Simulation summary

formula	symmetry	functional	result
monoclinic Ca$_{3}$Ga$_{2}$Ge$_{4}$	C2/m, No. 12	r2SCAN	stiffness matrix element C$_{11}$ 76.0 GPa; stiffness matrix element C$_{12}$ 47.9 GPa; stiffness matrix element C$_{13}$ 28.7 GPa; stiffness matrix element C$_{22}$ 129 GPa; stiffness matrix element C$_{23}$ 21.3 GPa; stiffness matrix element C$_{33}$ 109 GPa
La4SnSeS2	P2/m	r2SCAN+rVV10	stiffness matrix element C$_{11}$ 119 GPa; stiffness matrix element C$_{12}$ 39.1 GPa; stiffness matrix element C$_{13}$ 53.4 GPa; stiffness matrix element C$_{22}$ 119 GPa; stiffness matrix element C$_{23}$ 55.2 GPa; stiffness matrix element C$_{33}$ 102 GPa
Ba2ZnGa	P21/m	r2SCAN	stiffness matrix element C$_{11}$ 43.8 GPa; stiffness matrix element C$_{12}$ 5.5 GPa; stiffness matrix element C$_{13}$ 22.8 GPa; stiffness matrix element C$_{22}$ 66.7 GPa; stiffness matrix element C$_{23}$ 3.6 GPa; stiffness matrix element C$_{33}$ 46.1 GPa
monoclinic La$_{3}$Cu$_{4}$Zn$_{2}$	C2/m, No. 12	r2SCAN	stiffness matrix element C$_{44}$ 14.4 GPa; stiffness matrix element C$_{55}$ 16.7 GPa; stiffness matrix element C$_{66}$ 12.5 GPa; stiffness matrix element C$_{15}$ -9.4 GPa; stiffness matrix element C$_{25}$ -12.0 GPa; stiffness matrix element C$_{35}$ -8.8 GPa
monoclinic K$_{3}$Ce(PO$_{4}$)$_{2}$	P2$_{1}$/m, No. 11	r2SCAN+U	stiffness matrix element C$_{11}$ 89.4 GPa; stiffness matrix element C$_{12}$ 28.4 GPa; stiffness matrix element C$_{13}$ 34.7 GPa; stiffness matrix element C$_{22}$ 97.9 GPa; stiffness matrix element C$_{23}$ 34.8 GPa; stiffness matrix element C$_{33}$ 134 GPa
monoclinic Sc$_{2}$NiPtSb$_{2}$	Pm, No. 6	r2SCAN	stiffness matrix element C$_{11}$ 206 GPa; stiffness matrix element C$_{12}$ 75.3 GPa; stiffness matrix element C$_{13}$ 71.6 GPa; stiffness matrix element C$_{22}$ 203 GPa; stiffness matrix element C$_{23}$ 71.0 GPa; stiffness matrix element C$_{33}$ 210 GPa
orthorhombic MgCoNi	Imma, No. 74	r2SCAN	stiffness matrix element C$_{11}$ 251 GPa; stiffness matrix element C$_{12}$ 63.4 GPa; stiffness matrix element C$_{13}$ 99.9 GPa; stiffness matrix element C$_{22}$ 213 GPa; stiffness matrix element C$_{23}$ 84.0 GPa; stiffness matrix element C$_{33}$ 201 GPa
triclinic C$_{13}$H$_{22}$N$_{2}$O	P-1, No. 2	r2SCAN+rVV10	stiffness matrix element C$_{24}$ 1.4 GPa; stiffness matrix element C$_{25}$ 0.7 GPa; stiffness matrix element C$_{26}$ -1.4 GPa; stiffness matrix element C$_{34}$ 1.5 GPa; stiffness matrix element C$_{35}$ -2.9 GPa; stiffness matrix element C$_{36}$ 0.7 GPa
α-Bi$_{2}$Sn$_{2}$O$_{7}$	Cc, No. 9	r2SCAN	stiffness matrix element C$_{11}$ 179 GPa; stiffness matrix element C$_{12}$ 78.8 GPa; stiffness matrix element C$_{13}$ 71.3 GPa; stiffness matrix element C$_{22}$ 212 GPa; stiffness matrix element C$_{23}$ 78.5 GPa; stiffness matrix element C$_{33}$ 216 GPa
monoclinic Cu$_{2}$V$_{2}$O$_{7}$	C2/m, No. 12	r2SCAN	stiffness matrix element C$_{46}$ 16.6 GPa
Ta6S	C2/c	r2SCAN	stiffness matrix element C$_{46}$ -14.9 GPa
monoclinic Y$_{6}$Si$_{2}$Te$_{3}$Se	C2/m, No. 12	r2SCAN+rVV10	stiffness matrix element C$_{11}$ 156 GPa; stiffness matrix element C$_{12}$ 23.6 GPa; stiffness matrix element C$_{13}$ 29.4 GPa; stiffness matrix element C$_{22}$ 127 GPa; stiffness matrix element C$_{23}$ 60.1 GPa; stiffness matrix element C$_{33}$ 120 GPa
monoclinic SrAu$_{2}$(SO$_{4}$)$_{4}$	C2/c, No. 15	r2SCAN	stiffness matrix element C$_{44}$ 15.8 GPa; stiffness matrix element C$_{55}$ 5.5 GPa; stiffness matrix element C$_{66}$ 20.3 GPa; stiffness matrix element C$_{15}$ 8.9 GPa; stiffness matrix element C$_{25}$ 5.6 GPa; stiffness matrix element C$_{35}$ 5.6 GPa
CaSn2Br6	C2/m	r2SCAN+rVV10	stiffness matrix element C$_{11}$ 27.0 GPa; stiffness matrix element C$_{12}$ 18.0 GPa; stiffness matrix element C$_{13}$ 9.6 GPa; stiffness matrix element C$_{22}$ 40.7 GPa; stiffness matrix element C$_{23}$ 10.6 GPa; stiffness matrix element C$_{33}$ 40.7 GPa
Sb2AsSe2	C2/m	r2SCAN+rVV10	stiffness matrix element C$_{11}$ 60.1 GPa; stiffness matrix element C$_{12}$ 14.1 GPa; stiffness matrix element C$_{13}$ 6.1 GPa; stiffness matrix element C$_{22}$ 90.7 GPa; stiffness matrix element C$_{23}$ 34.6 GPa; stiffness matrix element C$_{33}$ 50.9 GPa
monoclinic MnFe$_{7}$(PO$_{4}$)$_{8}$	Pm, No. 6	r2SCAN+U	stiffness matrix element C$_{44}$ 55.0 GPa; stiffness matrix element C$_{55}$ 48.7 GPa; stiffness matrix element C$_{66}$ 36.1 GPa; stiffness matrix element C$_{15}$ -0.4 GPa; stiffness matrix element C$_{25}$ -1.4 GPa; stiffness matrix element C$_{35}$ 0.1 GPa
Ag3AuF12	P-1	r2SCAN	stiffness matrix element C$_{11}$ 35.0 GPa; stiffness matrix element C$_{12}$ 29.2 GPa; stiffness matrix element C$_{13}$ 2.6 GPa; stiffness matrix element C$_{22}$ 51.5 GPa; stiffness matrix element C$_{23}$ 8.5 GPa; stiffness matrix element C$_{33}$ 68.6 GPa
triclinic MgCrP$_{2}$O$_{7}$	P-1, No. 2	r2SCAN+U	stiffness matrix element C$_{45}$ 0.6 GPa; stiffness matrix element C$_{46}$ -0.8 GPa; stiffness matrix element C$_{56}$ 2.0 GPa
tetragonal La$_{2}$ScRh$_{4}$P$_{3}$	P-4m2, No. 115	r2SCAN	stiffness matrix element C$_{11}$ 205 GPa; stiffness matrix element C$_{12}$ 115 GPa; stiffness matrix element C$_{13}$ 118 GPa; stiffness matrix element C$_{33}$ 189 GPa; stiffness matrix element C$_{44}$ 47.4 GPa; stiffness matrix element C$_{66}$ 91.9 GPa
triclinic Ag$_{2}$Te$_{4}$O$_{11}$	P-1, No. 2	r2SCAN	stiffness matrix element C$_{24}$ 6.5 GPa; stiffness matrix element C$_{25}$ -2.0 GPa; stiffness matrix element C$_{26}$ -15.1 GPa; stiffness matrix element C$_{34}$ -6.4 GPa; stiffness matrix element C$_{35}$ 9.4 GPa; stiffness matrix element C$_{36}$ 0.4 GPa
triclinic Hf$_{2}$ON$_{2}$	P1, No. 1	r2SCAN	stiffness matrix element C$_{11}$ 371 GPa; stiffness matrix element C$_{12}$ 152 GPa; stiffness matrix element C$_{13}$ 147 GPa; stiffness matrix element C$_{22}$ 375 GPa; stiffness matrix element C$_{23}$ 155 GPa; stiffness matrix element C$_{33}$ 370 GPa
monoclinic Na$_{2}$CeSb$_{2}$Se$_{6}$	C2/m, No. 12	r2SCAN+rVV10	stiffness matrix element C$_{11}$ 75.5 GPa; stiffness matrix element C$_{12}$ 24.0 GPa; stiffness matrix element C$_{13}$ 16.7 GPa; stiffness matrix element C$_{22}$ 78.7 GPa; stiffness matrix element C$_{23}$ 18.6 GPa; stiffness matrix element C$_{33}$ 36.1 GPa
hexagonal ThPdAl	P-62m, No. 189	r2SCAN	stiffness matrix element C$_{11}$ 151 GPa; stiffness matrix element C$_{12}$ 64.9 GPa; stiffness matrix element C$_{13}$ 103 GPa; stiffness matrix element C$_{33}$ 180 GPa; stiffness matrix element C$_{44}$ 51.6 GPa
monoclinic ordered Ga$_{0.25}$Al$_{0.75}$N	Cm, No. 8	r2SCAN	stiffness matrix element C$_{44}$ 124 GPa; stiffness matrix element C$_{55}$ 136 GPa; stiffness matrix element C$_{66}$ 119 GPa; stiffness matrix element C$_{15}$ 16.5 GPa; stiffness matrix element C$_{25}$ -15.4 GPa; stiffness matrix element C$_{35}$ -14.3 GPa